DFT results

## Ba2UCmO6 in Fm-3m
r2SCAN+U results
mean net atomic charge of Ba from Bader analysis: 1.60 e
mean net atomic charge of U from Bader analysis: 2.75 e
mean net atomic charge of curium from Bader analysis: 2.07 e
mean net atomic charge of O from Bader analysis: -1.34 e

## SrCa2Sc6O12 in P-3
r2SCAN results
mean net atomic charge of Sr from Bader analysis: 1.60 e
mean net atomic charge of Ca from Bader analysis: 1.55 e
mean net atomic charge of Sc from Bader analysis: 2.08 e
mean net atomic charge of O from Bader analysis: -1.43 e